First-principles data

Within HSE12s, GdAgO2 (R-3m) is found to have a volume of the conventional unit cell (hexagonal axes) of 207.0 Å³, a number of formula units Z of 3 and a volume per atom of 17.25 Å³.

Within r²SCAN+rVV10, Se2O2F2 (#5) is found to have a volume of the conventional unit cell (Z = 2) of 187.8 Å³ and a volume per atom of 15.65 Å³.

Within r2SCAN, AcIn(PO4)2 (P-3) is found to have a volume of the conventional unit cell (12 atoms) of 160.3 Å³ and a volume per atom of 13.36 Å³.

Within r²SCAN+rVV10, Ca2AgZn3 (Cm) is found to have a volume of the conventional unit cell of 250.2 Å³ and a number of formula units Z of 2.

Cd2Ge (Fm-3m) was studied in LDA, where its volume of the conventional unit cell equals 264.0 Å³, its number of formula units Z equals 4 and its volume per atom equals 22.00 Å³.

Within PBE, ordered InP0.5As0.5 (#8) is found to have a volume of the conventional unit cell (16 atoms) of 447.9 Å³.

Within r2SCAN, Sc3Mg2Zr (#123) is found to have a volume of the conventional unit cell (Z = 1) of 142.1 Å³ and a volume per atom of 23.68 Å³.

Within r2SCAN, YIn (#63) is found to have a volume of the conventional unit cell of 226.6 Å³ and a number of atoms in the cell of 8.

NiAu2Zn3 (#123) was studied in SevenNet-0 (machine-learned potential) (remark: doubtful: it relaxed to a cell whose proportions differ from the given one's by over 8%), where its volume of the conventional unit cell (6 atoms) equals 89.04 Å³ and its volume per atom equals 14.84 Å³.

indium monoselenide (#12) was studied in r²SCAN+rVV10, where its volume of the conventional unit cell equals 699.8 Å³ and its number of formula units Z equals 12.

AgNaSn2Cl6 (#146) was studied in r2SCAN, where its volume of the conventional unit cell (hexagonal axes) equals 886.4 Å³ and its number of formula units Z equals 3.

Within PBEsol, GeSbCl (#156) is found to have a volume of the conventional unit cell of 77.20 Å³ and a number of atoms in the cell of 3.

Within SevenNet-0 (machine-learned potential), marcasite iron disulfide is found to have a volume of the conventional unit cell of 81.36 Å³, a number of formula units Z of 2 and a volume per atom of 13.56 Å³.

HfZrTi2Cr2Ru2 (#115) was studied in r2SCAN (remark: doubtful), where its volume of the conventional unit cell equals 128.3 Å³ and its number of formula units Z equals 1.

Ca6GeO8 (#225) was studied in HSE06, where its volume of the conventional unit cell (60 atoms) equals 831.0 Å³ and its volume per atom equals 13.85 Å³.

Sr2Ca3V3O13 (#2) was studied in r²SCAN+rVV10, where its volume of the conventional unit cell equals 580.0 Å³ and its number of atoms in the cell equals 42.

Within PBEsol, YAuSe2 (#166) is found to have a volume of the conventional unit cell (hexagonal axes, Z = 3) of 354.5 Å³ and a volume per atom of 29.54 Å³.

Lu2O3 (Pbcn) was studied in r2SCAN, where its volume of the conventional unit cell equals 263.0 Å³ and its number of atoms in the cell equals 20.

C10H10Br6IN2P (C2/m) was studied in rVV10, where its volume of the conventional unit cell (60 atoms) equals 956.0 Å³.

TaMo3 (C2/m) was studied in r2SCAN, where its volume of the conventional unit cell (16 atoms) equals 258.3 Å³ and its volume per atom equals 16.14 Å³.

Within r²SCAN+U, TlCu3O2 (P-3m1) is found to have a volume of the conventional unit cell of 98.16 Å³ and a number of atoms in the cell of 6.

Within EAM (force field), FePd3Cu3Al (#115) is found to have a volume of the conventional unit cell of 109.5 Å³ and a number of formula units Z of 1.

Within HSE06, Zr5C2N3 (#187) is found to have a volume of the conventional unit cell (Z = 1) of 126.5 Å³ and a volume per atom of 12.65 Å³.

YThH4 (#123) was studied in r²SCAN+rVV10, where its volume of the conventional unit cell equals 75.66 Å³ and its number of atoms in the cell equals 6.

Within SevenNet-l3i5 (machine-learned potential), cubic perovskite SrTaO3 (Pm-3m) is found to have a volume of the conventional unit cell of 67.22 Å³ and a number of formula units Z of 1.

Within SCAN+rVV10, germanium telluride (#139) is found to have a volume of the conventional unit cell of 203.9 Å³ and a number of formula units Z of 4.

C14H10Cl4Fe2N8 (P21/c) was studied in r²SCAN+rVV10, where its volume of the conventional unit cell equals 848.2 Å³ and its number of formula units Z equals 2.

NbCr3CN3 (#156) was studied in PET-OMat-S (machine-learned potential), where its volume of the conventional unit cell equals 72.80 Å³, its number of formula units Z equals 1 and its volume per atom equals 9.100 Å³.

Ti3W (#223) was studied in HSE06, where its volume of the conventional unit cell equals 132.2 Å³ and its number of atoms in the cell equals 8.

LiAg7Mg16Al8Te32 (#121) was studied in HSEsol, where its volume of the conventional unit cell (128 atoms) equals 4020 Å³.

FeAs3 (#15) was studied in r2SCAN, where its volume of the conventional unit cell equals 1101 Å³ and its number of formula units Z equals 16.

CaMgAg4Si2S8 (#38) was studied in PBEsol, where its volume of the conventional unit cell equals 696.1 Å³, its number of formula units Z equals 2 and its volume per atom equals 21.75 Å³.